Simulation summary

formula	space group	system	method	remark	result
hexagonal MnWP2	P6_3/mmc, No. 194	-	r2SCAN meta-GGA	-	Mn spin moment magnitude (with SOC) 2.72 μ_B
ScH2 in contact with O-terminated diamond(001)	-	-	r2SCAN meta-GGA	-	interfacial energy -6.87 J m⁻²
monoclinic CrP2O8	C2/c, No. 15	-	r2SCAN meta-GGA	-	local magnetic moment on Cr 1.75 μ_B
YBiCu2Te4	P2/m	-	r2SCAN meta-GGA	-	ΔH_f -0.59 eV per atom
tetragonal Au8Mo	I4/mmm, No. 139	-	DFT (PBEsol)	-	lowest optical phonon frequency at Γ (imaginary shown as negative) 51.32 1/cm
triclinic Pb3S2Te	P-1, No. 2	substitutional I on the Te site, 1 in every 4 substituted	HSE06 hybrid DFT	doubtful: it includes the strain energy of another functional's geometry	substitutional energy 0.36 eV
ZnTe1−xSex (x = 0.111)	F-43m, No. 216	randomly mixed alloy	r2SCAN+rVV10	-	mean atomic volume 27.4 Å³/atom
NaY2RuO6	P21/c	-	HSE06 hybrid DFT	-	computed smallest valence-to-conduction band separation at the same k-point 2.91 eV
thiourea (CH4N2S)	Pnma	-1.2% uniaxial strain along [001]	HSE06+D3	-	computed energy gap 4.59 eV
tetragonal Cu2ScSi2	I4/mmm, No. 139	neutral vacancy on the Cu sublattice, 25-site supercell	r2SCAN meta-GGA	-	average DOS within approximately ±0.4 eV of the Fermi level 0.256 states/eV per atom
tetragonal Ba4AsTe2I	I4/mmm, No. 139	keeping the Ba4SbTe2I lattice	M06-SX	-	computed direct band gap 1.611 eV
tetragonal Pt2IrRh	P4mm, No. 99	-	r2SCAN meta-GGA	metallic, and in good metals electrons carry most of the heat	Pugh's ratio B/G 2.43; longitudinal sound velocity 4.86 km s⁻¹; S-wave velocity V_S 2.50 km s⁻¹; average elastic wave velocity v_m 2.80 km s⁻¹; Θ_D 341 K; minimum phonon thermal conductivity 0.92 W/m·K
monoclinic LiGeVO5	P2_1/m, No. 11	-	r2SCAN meta-GGA	-	electron band mass 4.90 m_0
triclinic ordered TiGe0.125Si0.875	P-1, No. 2	-	r2SCAN meta-GGA	-	DOS(E_F) 0.24 per eV per atom
rhombohedral U3InNa3Se8	R-3m, No. 166	-	r2SCAN+rVV10	-	mean Na Bader volume 9.6 Å^3; mean In Bader volume 17.8 Å^3; mean U Bader volume 21.8 Å^3; mean Se Bader volume 36.9 Å^3
cubic TlLiFr2Br6	Fm-3m, No. 225	-	r2SCAN+rVV10	-	energy above the ground-state hull 3 meV atom⁻¹; mass density 5.70 g/cm^3; heat of formation with spin-orbit effects included -1.423 eV per atom